Simulation summary

1. MgCuGa (#189): DFT-r2SCAN volume of the unit cell 138.9 Å³, number of atoms in the cell 9
2. AlGa5P4As2 (#8): DFT-r2SCAN volume of the unit cell (Z = 2) 506.0 Å³